DFT results

SrVO₃ in contact with AlN(0001̄)
functional: r2SCAN
interfacial energy: -2.07 J/m²

Ag₂Zn₅Ga₅ in C2/m, No. 12
functional: r2SCAN
lightness in the CIE L*a*b* color space: 92
color coordinate a*: 0.00
b* (CIELAB color): 0.00
CIELAB chroma C*: 0.00

YSc2In3N6 in Pmm2, neutral In vacancy (site 3 of 3), 24-atom cell, from the pure elements
functional: PBEsol
remark: doubtful
E_form: 4.21 eV

OsMo₁₇N₃₆ (101̄) in Cm, No. 8
functional: r2SCAN
remark: may be polar
E_surf: 2.13 J/m²

orthorhombic LaTiO₃ (001)
functional: r²SCAN+rVV10
surface ionization potential (IP): 2.76 eV

TlRuCl₆ in C2/c, No. 15
functional: r²SCAN+rVV10
electron effective mass m_e* along the c direction: 1.6 mₑ
electron effective mass along b: 2.5 mₑ
electron effective mass m* parallel to the reciprocal axis a*: 30 mₑ

InGaSiF6 in P3m1
functional: r2SCAN
B/G: 3.28
v_l: 2.55 km s⁻¹
shear-wave speed c_s: 1.19 km s⁻¹
mean sound velocity v_m: 1.33 km s⁻¹
Debye characteristic temperature: 160 K
κ_L,min: 0.44 W/m·K

ScMgGa₂ in Cmcm, No. 63
functional: r2SCAN
enthalpy of formation: -0.45 eV atom⁻¹

Y₂RuSi in P4/mmm, No. 123
functional: PBEsol
enthalpy of formation: -0.46 eV atom⁻¹

Sr₄NiO₆ in R3̄c, No. 167, 600 K
functional: r²SCAN+U
cubic anharmonic force as a percentage of the harmonic force at classical thermal displacements: 21
percent of heat-carrying phonon scattering due to four-phonon processes: 8
wave-like tunneling share of κ_L in percent: 21

AgBO2 in Cc
functional: r2SCAN
remark: signs depend on the cell's orientation
linear EO (Pockels) coefficient r13: 3.88 pm/V
linear EO (Pockels) coefficient r33: 2.87 pm/V
linear EO (Pockels) coefficient r23: -1.94 pm/V
linear EO (Pockels) coefficient r42: -1.31 pm/V
linear EO (Pockels) coefficient r11: 1.04 pm/V
linear EO (Pockels) coefficient r53: 0.80 pm/V

CrPaZrO₆ in P3̄1c, No. 163
functional: r²SCAN+U shifted to the HSE06 gap
n(E ⊥ c) at 589 nm: 2.31
refractive index along the c axis at 589 nm: 2.10

BaFeSbO₆ in P312, No. 149, in the unit cell of BaRuSbO₆
functional: HSE06+BSE
binding energy E_bind of the lowest momentum-direct exciton: 1.085 eV
photon energy of the first optically allowed exciton resonance: 1.799 eV

MnPt₈ in I4/mmm, No. 139
functional: LDA
net magnetic moment μ: 0.48 μB/atom

SrP2 in P21/m
functional: r2SCAN
unscreened free-electron (Drude) plasma energy: 2.84 eV
unscreened plasma energy (minimum over polarisation directions): 1.65 eV
lowest plasmon energy: 14.18 eV
fraction of incident sunlight absorbed by an opaque specimen: 66 %
daylight transmittance of a 10 nm film: 63 %
width of the hyperbolic region: 0.00 eV

Ti₃Fe₅Ge₂ (112̄3) in R3̄m, No. 166, spin-unpolarized
functional: r2SCAN
remark: may be polar
E_surf: 3.02 J/m²

CdBe₄S₂Se₃ in Imm2, No. 44
functional: PBE0-1/3
calculated E_g: 4.43 eV

Zr₃NiIr₂Zn₂In in Amm2, No. 38, Mössbauer signal from 193Ir nuclei
functional: r2SCAN
Ir isomer shift δ (vs. Ir metal): 1.77 mm/s

Bi2Te2S on In2Se3-tet
functional: r²SCAN+rVV10
binding energy between the layers: 13.06 meV Å⁻²
van der Waals gap: 3.548 angstrom

GaAl2N2As in I-4m2
functional: PET-OMat-S (machine-learned potential)
minimum optical phonon frequency ω_min at the Γ point (imaginary modes negative): 127.2 cm-1

Hf₃VTe₈ in R3̄m, No. 166, free-standing 2D crystal, 2 ML
functional: r²SCAN+D3(BJ)
remark: doubtful
net magnetic moment μ: 0.14 μB/atom

Sc₄AsS₂ in P2₁/m, No. 11, Si-on-As substitution (Si_As), 1/4 substitution
functional: r²SCAN+D3(BJ)
energy of substitution: 1.29 eV

AuAlSe₂ in Ibam, No. 72, Br-on-Se substitution (Br_Se), at the chemical potential limit most favorable to the defect
functional: r²SCAN+rVV10 with HSE06 band edges
formation energy with the Fermi level at midgap: 2.03 eV

AgCuSe₂ in C2/m, No. 12
functional: r2SCAN
⟨q_Bader⟩(Ag): 0.37 e
⟨q_Bader⟩(Cu): 0.52 e
⟨q_Bader⟩(Se): -0.44 e

YAu₂Bi in Fm3̄m, No. 225
functional: r2SCAN
volume: 22.9 Å^3/atom

Sr₆YRh(BO₃)₆ in R3̄, No. 148, vacant Rh site (Vac_Rh)
functional: r²SCAN with HSE06 band edges
remark: further charges may be stable
(1+/2-) charge transition level above the VBM: 0.53 eV
(1+/2-) charge transition level below the CBM: 3.86 eV
(2-/3-) charge transition level above the VBM: 1.42 eV
(2-/3-) charge transition level below the CBM: 2.97 eV

AcFeN₂ in P3₁21, No. 152
functional: r²SCAN with spin–orbit coupling
orbital magnetic moment of iron with spins along c: 0.024 μB
orbital moment μ_L of Fe for spins parallel to the a axis: 0.025 μB

C₇H₄EuO₅P in Pna2₁, No. 33
functional: r²SCAN+rVV10
net magnetic moment μ: 0.33 μB/atom

Cu2Al2Te3Se in C2
functional: r²SCAN+rVV10
gravimetric heat capacity at constant volume (298 K): 0.290 J/(g K)

Cu(O₂)F in C222₁, No. 20
functional: r²SCAN+rVV10
B/G: 2.00
v_l: 5.15 km s⁻¹
shear-wave speed c_s: 2.82 km s⁻¹
mean sound velocity v_m: 3.15 km s⁻¹
Debye characteristic temperature: 432 K
κ_L,min: 1.3 W/m·K

Hf2ZrNi4Sb4 in I-42m
functional: r2SCAN
Frohlich constant for electrons: 0.216
polaronic binding energy of a conduction electron: 6.5 meV
polaronic electron mass: 0.91 mₑ
effective LO phonon energy ħω_LO: 30 meV

BaAg₃Sn in Imma, No. 74, Mössbauer signal from 119Sn nuclei
functional: r2SCAN
Sn Mössbauer shift δ (w.r.t. CaSnO₃ or SnO₂): 1.85 mm/s
quadrupole splitting (QS) at the Sn site: 0.67 mm/s
main component V_zz of the EFG tensor at Sn: 7.01 ×10²¹ V/m²
electric field gradient asymmetry η at the tin nucleus: 0.98